Simulation summary

[HSE06 with spin–orbit coupling] trigonal HgSnSe in No. 156, conduction-band electrons: S (900 K, doping 1e+18 cm⁻³) = -34 uV/K, S (900 K, doping 1e+19 cm⁻³) = -36 uV/K, S (900 K, doping 1e+20 cm⁻³) = -47 uV/K, S (900 K, doping 1e+21 cm⁻³) = -82 uV/K
[r2SCAN with spin–orbit coupling] cubic Pd3TlH in No. 221 (remark: The undoped crystal's own electrons and holes change the coefficient by 10 μV/K or more up to 10²¹ per cm³ at 300 K, up to 10²¹ at 600 K and up to 10²¹ at 900 K, and the second set's often at heavier doping and lower temperature too. Those values hang on the overlap, and on giving electrons and holes the same relaxation time. r2SCAN can close a real gap. HSE06 gives these bands no gap): intrinsic carrier conc. (T = 300 K) = 8.5e+20 per cm³, intrinsic carrier conc. (T = 600 K) = 8.8e+20 per cm³, intrinsic carrier conc. (T = 900 K) = 9.2e+20 per cm³
[r2SCAN] MnP-type WP in Pnma, -1% biaxial strain in the (010) plane: lowest Γ-point phonon frequency excluding acoustic modes (imaginary reported as negative) = 129.8 cm^-1
[r2SCAN] orthorhombic K2SbF5 in No. 63: net magnetization = 0.00 μB per atom
[r2SCAN with HSE06 band edges] orthorhombic Ca2VO4Cl in No. 57, vanadium-on-Ca antisite, site 4d at 0.36 0.53 0.25, in the growth that favours it most: formation energy at the VBM for charge state +3 = -2.69 eV, formation energy at the VBM for charge state +2 = -2.35 eV, formation energy at the VBM for charge state +1 = -0.97 eV, formation energy at the VBM for charge state 0 = 1.89 eV, formation energy at the VBM for charge state -1 = 6.14 eV
[HSE06] hexagonal Ti2In in No. 194: average DOS within approximately ±0.4 eV of the Fermi level = 0.746 states/eV per atom
[r2SCAN+rVV10] Tl3Tb2ErSe6 in C2/m: shortest Er–Se bond length = 2.84 Å, shortest Tb–Se bond length = 2.87 Å, shortest Tl–Se bond length = 3.28 Å
[r2SCAN] TiN: titanium 3d occupation number per atom = 2.5, occupied Ti 3d band center relative to the Fermi level = -4.10 eV, nitrogen 2p occupation number per atom = 4.2, occupied N 2p band center relative to the Fermi level = -5.57 eV
[r2SCAN with HSE06's shift] amorphous Al64B20Ti16 oxide (remark: a learned potential made the glass): calculated E_g (Tauc) = 4.517 eV, RI at 633 nm = 1.765
[r2SCAN+rVV10] tetragonal ZnSnBi2 in No. 122, (110) surface, Bi-terminated, with ZnSn beneath: mean tensile surface stress (τ_11 + τ_22)/2 = 0.6 N/m
[PBEsol] monoclinic Zr8Ir5RhCo2 in No. 8: lattice parameter along the a axis = 10.56 Å, cell parameter along the b axis = 8.752 Å, c = 7.940 Å, mass density = 11.41 g cm⁻³, nearest-neighbor distance averaged over all atoms = 2.610 Å, β angle of the conventional unit cell = 130.7 deg
[r2SCAN with HSE06 band edges] monoclinic YCuSe2 in No. 10, point defect Cu_Y, site 1a at 0 0 0 (remark: further charges may be stable): acceptor level (0/−) above E_v = 0.10 eV, acceptor level (0/−) below E_c = 1.51 eV, double acceptor level (−/2−) above E_v = 0.29 eV, double acceptor level (−/2−) below E_c = 1.32 eV